DFT results

## CdZn₁₅Ge₁₆P₃₂ in I4̄
r²SCAN results
net magnetic moment: 0.00 μB per formula unit